InYPbBr6 [P-31c, #163] was studied in r2SCAN+rVV10, where its m_h (∥ ab) equals 1.1 m_0 and its effective hole mass along the crystallographic c axis equals 7.1 m_0.